DFT results

CoMnV4O12 (space group C2) was studied in HSE06 hybrid DFT (remark: without scattering by spins), where its κ_lat (a axis, 300 K, HSE06 BTE) equals 3.58 W/(m K), its κL along b at room temperature (BTE, HSE06) equals 2.05 W/(m K), its c-axis lattice thermal conductivity at room temperature from the Boltzmann transport equation with HSE06 equals 2.00 W/(m K), its average isotopically pure lattice thermal conductivity at room temperature (BTE, HSE06) equals 2.45 W/(m K) and its lattice thermal conductivity along the most conductive direction at room temperature from the Boltzmann transport equation with HSE06 equals 3.58 W/(m K).
Within HSE06 hybrid DFT, Ca3AlN3 (space group P21/c) is found to have a κ_lat (a axis, 300 K, HSE06 BTE) of 3.27 W/(m K), a κL along b at room temperature (BTE, HSE06) of 3.08 W/(m K), a c-axis lattice thermal conductivity at room temperature from the Boltzmann transport equation with HSE06 of 3.34 W/(m K), a phonon mean-free-path at a normalised accumulated thermal conductivity of 0.5 at room temperature (Peierls–Boltzmann equation, HSE06) of 18.5 nm, an average isotopically pure lattice thermal conductivity at room temperature (BTE, HSE06) of 3.23 W/(m K) and a relative contribution of four-phonon processes to the scattering of heat-carrying modes at room temperature, from the Boltzmann transport equation with HSE06 of 10.1 %.
Within HSE06 hybrid DFT, defect chalcopyrite ZnGa2S4 is found to have a κ_lat (a axis, 300 K, HSE06 BTE) of 13.77 W/(m K), a κL along b at room temperature (BTE, HSE06) of 13.77 W/(m K), a c-axis lattice thermal conductivity at room temperature from the Boltzmann transport equation with HSE06 of 18.91 W/(m K), a phonon mean-free-path at a normalised accumulated thermal conductivity of 0.5 at room temperature (Peierls–Boltzmann equation, HSE06) of 178.3 nm, an average isotopically pure lattice thermal conductivity at room temperature (BTE, HSE06) of 16.00 W/(m K) and a relative contribution of four-phonon processes to the scattering of heat-carrying modes at room temperature, from the Boltzmann transport equation with HSE06 of 8.0 %.
Within HSE06 hybrid DFT, ordered Mg0.2Hg0.8S (space group I-4m2) is found to have a κ_lat (a axis, 300 K, HSE06 BTE) of 1.85 W/(m K), a κL along b at room temperature (BTE, HSE06) of 1.85 W/(m K), a c-axis lattice thermal conductivity at room temperature from the Boltzmann transport equation with HSE06 of 1.27 W/(m K), a phonon mean-free-path at a normalised accumulated thermal conductivity of 0.5 at room temperature (Peierls–Boltzmann equation, HSE06) of 18.3 nm, an average isotopically pure lattice thermal conductivity at room temperature (BTE, HSE06) of 1.68 W/(m K) and a HSE06 four-phonon scattering fraction for heat-carrying modes at room temperature of 31.1 %.